Calculations on cubic InCuNiHf [#216] with GGA-PBEsol (remark: without LO-TO splitting) yield a highest phonon wavenumber at q = 0 (without LO–TO splitting) of 183 cm⁻¹. Calculations on Be2AsN3 [Cmc21] with r²SCAN (remark: without LO-TO splitting) yield a highest phonon wavenumber at q = 0 (without LO–TO splitting) of 848 cm⁻¹. Calculations on rhombohedral Ga3InAsSb3 [#160] (-4.5% biaxial strain in the (0001) plane) with PET-OMat-S (machine-learned potential) (remark: without LO-TO splitting) yield a highest phonon wavenumber at q = 0 (without LO–TO splitting) of 243 cm⁻¹. With r²SCAN, we obtain for orthorhombic ruthenium diboride (remark: without LO-TO splitting) a highest phonon wavenumber at q = 0 (without LO–TO splitting) of 833 cm⁻¹.